Within r2SCAN+U, Ca4FeO5 (Cm) is found to have a cell volume V (40 atoms) of 518.8 Å³.
Ta2MoZn (P4/mmm) was studied in LDA, where its volume of the conventional unit cell (Z = 1) equals 62.83 Å³.
ordered Ga0.5In1.5NSb (Pm) was studied in r2SCAN+rVV10, where its cell volume equals 166.7 Å³, its number of atoms in the cell equals 8 and its volume per atom equals 20.83 Å³.
Within r²SCAN, SrScO2 (P21/m) is found to have a unit cell volume of 1584 Å³ and a number of atoms in the cell of 80.
Within r2SCAN+rVV10, MgScSbO5 (Cc) is found to have a cell volume (Z = 4) of 369.3 Å³ and a volume per atom of 11.54 Å³.
Within PET-OMat-S (machine-learned potential), Zr2GeSiO8 (I-4) is found to have a unit cell volume of 250.1 Å³ and a number of formula units Z of 2.
Zn2As2O7 (C2/m) was studied in r²SCAN, where its cell volume V equals 261.5 Å³ and its number of formula units Z equals 2.
Within r²SCAN, Rb2CaF2I2 (I4/mmm) is found to have a cell volume (Z = 2) of 412.5 Å³.
Within r²SCAN, Cd2HgS3 (Cc) is found to have a conventional cell volume of 616.4 Å³ and a number of atoms in the cell of 24.
Within rev-vdW-DF2, FrRbS (P63/mmc) is found to have a unit cell volume of 216.3 Å³ and a number of atoms in the cell of 6.
Ca2TeSe (R-3m) was studied in r²SCAN, where its volume of the unit cell (hexagonal axes) equals 350.3 Å³ and its number of formula units Z equals 3.
Within PET-OMAD-S (machine-learned potential), Nb2MoWO10 (P-4m2) is found to have a unit cell volume of 197.2 Å³, a number of formula units Z of 1 and a volume per atom of 14.08 Å³.